First-principles data

We ran r2SCAN on VPd₂Ag (P4/mmm) and found that its volume of the conventional unit cell (Z = 1) is 61.08 Å³. When NbSi₂ (Cmcm) is calculated with r2SCAN+SOC, the unit-cell volume is 180.1 Å³ and the number of formula units Z is 4. We ran PBEsol on Mg3HgO4 (P4/mmm) and found that its volume of the conventional unit cell is 88.53 Å³ and its number of atoms in the cell is 8. We ran SevenNet-0 (machine-learned potential) on AlBN₂ (P3m1) and found that its unit-cell volume is 33.00 Å³ and its number of formula units Z is 1. When TiNbO4 (I-4m2) is calculated with MACE-MPA-0 (machine-learned potential), the cell volume V (Z = 2) is 150.0 Å³. When K3Rb3H4Br2 (C2) is calculated with r2SCAN+D4+SOC, the unit cell volume (24 atoms) is 722.3 Å³. We ran PBEsol on GaB4As3P2 (R3m) and found that its cell volume (hexagonal axes) is 427.5 Å³ and its number of atoms in the cell is 30. When MnGeO₃ (Pbca) is calculated with revPBE+D3 (remark: D3 may have made this false), the cell volume V is 983.2 Å³ and the number of atoms in the cell is 80. When dhcp Pd is calculated with PBEsol, the unit cell volume is 58.58 Å³, the number of atoms in the cell is 4 and the volume per atom is 14.64 Å³. We ran r2SCAN on AlZrNbO₆ (P321) and found that its volume of the conventional unit cell (Z = 3) is 292.7 Å³. When Lu2ZnSe4 (P63mc) is calculated with r2SCAN+rVV10, the unit cell volume is 711.8 Å³ and the number of atoms in the cell is 28. We ran rVV10 on Sn₄SSe₆Te (P3m1) and found that its conventional cell volume is 328.1 Å³ and its number of formula units Z is 1. When LiBiSe₂ (Fd-3m) is calculated with r2SCAN, the volume of the conventional unit cell (Z = 16) is 1560 Å³. When Mg₂AsBr (R-3m) is calculated with MACE-MPA-0 (machine-learned potential), the volume of the conventional unit cell (hexagonal axes) is 281.0 Å³, the number of atoms in the cell is 12 and the volume per atom is 23.42 Å³. When Ge₂SnS₂Te (I4/mmm) is calculated with r2SCAN, the cell volume is 298.1 Å³ and the number of formula units Z is 2. We ran r2SCAN on Ca₂Mn₂C₃ (C2/m) and found that its cell volume V is 184.5 Å³ and its number of atoms in the cell is 14.